First-principles data

At the r²SCAN level, Sc₂VAl₃ (R-3m) shows a states at the Fermi level of 0.52 per eV per atom.
At the r²SCAN level, low-temperature argyrodite Li₆AsS₅I shows a gap slope with pressure of -35.3 meV/GPa, a calculated gap slope with log volume of 0.97 eV, a calculated least direct gap slope with log volume of 0.97 eV and a hydrostatic bulk modulus of 27.6 GPa.
At the r2SCAN+rVV10 level, C12H8Cl2N2 (P21/c) shows a bulk modulus of 12 GPa.
At the r2SCAN+rVV10 level, LiZnBr₃ (P2₁/m) shows an electron mass (along b) of 0.33 m_e, an electron mass (along a) of 0.38 m_e and an electron mass (normal to the ab plane) of 0.49 m_e.
At the HSE06 level, Mg2HgSeTe2 (P1) shows a lattice constant a of 14.84 Å, a lattice constant b of 4.498 Å, a lattice constant c of 6.305 Å, a density of 5.086 g/cm³, a mean distance to the nearest neighbour of 2.677 Å and a mean distance from Mg to its 4 nearest neighbours of 2.721 Å.
At the GGA-PBEsol level, BeZn₃Te₄ (P-4m2) (ε_biax = +2.4% in the (100) plane) shows a lowest optical phonon at the zone centre (negative if imaginary) of 49.46 cm⁻¹, a mean electronic relative permittivity of 8.715 and a long-wavelength refractive index (mean over directions) of 2.952.
At the r2SCAN+rVV10 level, the 121Sb Mössbauer spectrum of YSbSe₃ (P2₁/m) shows an isomer shift against InSb (Sb) of -6.71 mm/s, a quadrupole coupling (Sb) of 4.30 mm/s, a field gradient Vzz (Sb) of -9.81 ×10²¹ V/m² and a field gradient's asymmetry (Sb) of 0.00.
At the r²SCAN level, LaAuAsF (P4/nmm) shows an interband ε2 (3 eV) of 17 and an interband ε2 (5 eV) of 5.6.